DFT results

1. PtHfO4 (P2/c, No. 13): r2SCAN volume of the unit cell 139.3 Å³, number of atoms in the cell 12
2. Cu2InGaSe2S2 (Fmm2, No. 42): PBEsol volume of the unit cell 672.7 Å³, number of formula units Z 4
3. Ca8Mg2In (Imm2, No. 44): PET-MAD-S 1.6 (machine-learned potential) conventional cell volume (22 atoms) 793.1 Å³
4. Cu3Ir (I4/mmm, No. 139): HSEsol unit cell volume 96.84 Å³, number of atoms in the cell 8